Computed values

Q: What does PET-OMat-S (machine-learned potential) give for ZnHgCd2Se4 (space group No. 8)?
A: The volume is 28.4 Å³ per atom.

Task: estimate the DFT (PBEsol) result for SnGeO4 (space group No. 31).
Answer: lowest optical phonon at the zone centre (negative if imaginary) 117.1 cm⁻¹, mean lattice thermal conductivity at 300 K 19.80 W/(m K) and mean lattice thermal conductivity at 300 K with a single isotope of each element 20.40 W/(m K)